With PBEsol, we obtain for Mn$_{2}$Co$_{3}$Si [Cmmm, orthorhombic] (-3% biaxial strain in the (001) plane) a lattice parameter a of 3.829 Å, a b of 11.55 Å, a lattice parameter c of 5.766 Å, a mass per unit volume of 8.197 g/cc, an average distance from each atom to its closest neighbor of 2.371 Å and a distance from manganese to the closest atom in its first coordination shell of 2.392 Å.
Calculations on ZnTiSiO5 [Cc] with r2SCAN yield an upper bound on the polarization switching barrier of 21.9 meV atom⁻¹, an upper limit on the depth of the polar energy well of 10.0 meV atom⁻¹ and an energy of the nonpolar reference structure relative to the polar phase of 13.4 meV atom⁻¹.
With r²SCAN+rVV10 shifted to the HSE06 gap, we obtain for Na2CaPbCl8 [P2/m] a refractive index for 589 nm light polarised at an angle of 28° to the a-axis of 1.90, a refractive index along the b axis at 589 nm of 2.11 and a 589 nm refractive index for polarization 31° off the c-axis of 2.15.
With r2SCAN, we obtain for LaRhIn4 [Cmcm] an electron occupation of the 5d subshell per lanthanum atom of 2.2, an occupied La 5d band center relative to the Fermi level of -2.18 eV, an electron occupation of the 4f subshell per lanthanum atom of 0.1, an occupied La 4f band center relative to the Fermi level of -1.34 eV, an electron occupation of the 4d subshell per rhodium atom of 8.5 and an occupied Rh 4d band center relative to the Fermi level of -2.29 eV.
With r²SCAN+rVV10 shifted to the HSE06 gap, we obtain for tantalum pentafluoride [Pnma, orthorhombic] a direct optical absorption onset E$_{onset}$ at 1 μm⁻¹ of 7.97 eV, a computed offset of the absorption onset above the band gap of 0.04 eV, a direct optical absorption onset E$_{onset}$ at 10 μm⁻¹ of 8.62 eV, an absorption coefficient at 589 nm from direct transitions of 0.00 per μm and a photovoltaic efficiency limit of a 0.5 μm film from direct optical transitions of 0.0 %.
Calculations on sodium bisulfide [R3m, rhombohedral] with PET-OMAD-S (machine-learned potential) yield a mean atomic volume of 16.6 Å3/atom.
With r2SCAN, we obtain for CsKBr$_{2}$ [Fm$\bar{3}$m, cubic] (on the lattice of RbKBr2) a static dielectric constant ε$_{0}$ of 7.0.
With HSE06, we obtain for a (110) film of SrMgLaIn (about 14 Å thick, with Cd for the outermost In) a computed bandgap of 0.00 eV.
Calculations on CaS(100)/ScAlN$_{2}$(110) [wurtzite (10-10)] with r²SCAN+rVV10 yield a separation work of 0.918 J m-2, a shortest distance across the interface of 2.43 Å and an interfacial dipole energy of 0.186 eV.
With r²SCAN+rVV10 and r²SCAN, we obtain for Ba$_{3}$Sr$_{3}$As$_{4}$P$_{2}$ [P$\bar{6}$2m, hexagonal] an elastic modulus c$_{11}$ of 70.2 GPa, an elastic modulus c$_{12}$ of 32.8 GPa, an elastic modulus c$_{13}$ of 26.5 GPa, an elastic modulus c$_{33}$ of 68.8 GPa and an elastic modulus c$_{44}$ of 24.8 GPa.
With r2SCAN, we obtain for Zr$_{5}$Fe$_{4}$Rh [P4/mmm, tetragonal] a net magnetization of 0.32 μB per atom.
Calculations on Sc$_{3}$HfRh$_{4}$ [R$\bar{3}$m, rhombohedral] with r2SCAN yield a colour parameter L* of 70, a CIELAB a* of 9, a b* of 11 and a colour coordinate C* (CIELAB) of 15.
With optB88-vdW, we obtain for HgPbCl6 [R-3] (remark: without LO-TO splitting) a highest-frequency Γ mode without LO–TO splitting of 237 cm⁻¹.
Calculations on YCu2Zn2 [I4/mmm] with r2SCAN yield a B/G ratio of 3.32, a longitudinal wave speed c$_{L}$ of 4.43 km/s, a transverse acoustic velocity of 2.05 km/s, a Debye velocity of 2.31 km/s, a θ$_{D}$ of 269 K and an amorphous limit of the lattice thermal conductivity of 0.73 W/m-K.
With r²SCAN+rVV10, we obtain for Co$_{2}$MnSi(110)/NaCl(110) a shortest distance across the interface of 2.53 Å and an interfacial dipole energy of 1.60 eV.
Calculations on suolunite (Ca$_{2}$Si$_{2}$O$_{5}$(OH)$_{2}$·H$_{2}$O) with r2SCAN yield an energy separation between the two highest valence bands of 0.00 eV.
With r2SCAN, we obtain for Na$_{3}$Gd(BO$_{3}$)$_{2}$ [P2$_{1}$/c, monoclinic] an rms displacement u$_{rms}$ of Na along [100] at T = 298 K of 0.139 Å, a root-mean-square displacement of sodium atoms along b at 298 K of 0.123 Å, an rms thermal displacement of Na atoms parallel to c at 298 K of 0.111 Å, an rms displacement u$_{rms}$ of Gd along [100] at T = 298 K of 0.069 Å, a root-mean-square displacement of gadolinium atoms along b at 298 K of 0.075 Å and an rms thermal displacement of Gd atoms parallel to c at 298 K of 0.073 Å.
Calculations on K5ThF9 [Cmc21] with r2SCAN (remark: signs depend on the cell's orientation) yield a SHG coefficient d$_{33}$ of 0.11 pm/V, a SHG coefficient d$_{31}$ of -0.06 pm/V and a SHG coefficient d$_{32}$ of -0.04 pm/V.
Calculations on FeRh$_{5}$Pt$_{2}$ [I4/mmm, tetragonal] with r2SCAN yield a mean atoms-in-molecules (AIM) charge on Fe of 0.80 e, a mean atoms-in-molecules (AIM) charge on Rh of -0.07 e and a mean atoms-in-molecules (AIM) charge on Pt of -0.22 e.
Calculations on Ba$_{2}$SrMg [P4mm, tetragonal] with r2SCAN yield a colour parameter L* of 78, a CIELAB a* of 4, a b* of 5 and a colour coordinate C* (CIELAB) of 7.
Calculations on MgCdPb$_{2}$As$_{4}$ [I$\bar{4}$, tetragonal] with HSE06 yield a mean atomic volume of 29.5 Å3/atom.
With r²SCAN+rVV10, we obtain for Mo$_{3}$Te$_{2}$Se$_{4}$ [P3m1, trigonal] an energy above the convex hull of 37 meV atom⁻¹, an E$_{coh}$ of 4.33 eV atom⁻¹, a mass per unit volume of 6.92 g/cc and a SOC-corrected formation energy of -0.563 eV atom⁻¹.
Calculations on the (110) surface of L21 Zr$_{2}$TiAl (9.5 Å film) with LDA (remark: doubtful) yield a workfunction of 4.22 eV.
With r2SCAN, we obtain for Ti$_{2}$CrIr$_{2}$AuAl$_{2}$ [P$\bar{4}$m2, tetragonal] an optical dielectric constant (real part, 633 nm) of 9.1 and an optical dielectric constant (imaginary part, 633 nm) of 21.
Calculations on SrCa$_{2}$Sn$_{3}$Te$_{6}$ [C2/m, monoclinic] with r²SCAN+rVV10 yield an n-type DOS effective mass of 0.38 m_e, an effective density of states for electrons at T = 300 K of 5.8e+18 per cm³, an energy separation between the two lowest conduction bands of 0.19 eV, a hole mass of 0.32 m_e, a valence-band density-of-states effective mass of 0.29 m_e and a valence-band effective DOS at 300 K of 3.9e+18 per cm³.
Calculations on Cu$_{4}$ZnSn [F$\bar{4}$3m, cubic] with r2SCAN yield a reflectance at a wavelength of 450 nm of 66 %, a reflectance at a wavelength of 550 nm of 67 %, a reflectance at a wavelength of 633 nm of 75 % and a reflectance at a wavelength of 650 nm of 76 %.
Calculations on YInC$_{3}$N$_{6}$ [Cm, monoclinic] with PBEsol yield a computed bandgap of 1.77 eV.
With r2SCAN, we obtain for Li4RhH5 [I4/mmm] a σ$_{abs}$/V for a small spherical nanoparticle in water at λ = 400–700 nm of 30 μm²/μm³ and a σ$_{abs}$/V for a small spherical nanoparticle in water at λ = 700–1350 nm of 22 μm²/μm³.
With r2SCAN, we obtain for K$_{6}$Zn$_{3}$F$_{14}$ [P3, trigonal] a formation energy per atom of -2.58 eV atom⁻¹.
Calculations on CuRh5S8 [F-43m] with r2SCAN yield a mean atoms-in-molecules (AIM) charge on Cu of 0.60 e, a mean atoms-in-molecules (AIM) charge on Rh of 0.58 e and a mean atoms-in-molecules (AIM) charge on S of -0.44 e.
Calculations on PtZnC$_{4}$N$_{4}$ [P4$_{2}$/mcm, tetragonal] with vdW-DF3-opt1 yield a formation energy per atom of 0.14 eV atom⁻¹.
Calculations on Mg$_{3}$Ag$_{3}$AuZn$_{2}$ [P$\bar{6}$2m, hexagonal] with r2SCAN yield a wavelength of the reflectance dip of 510 nm and a R at the reflectance dip of 70 %.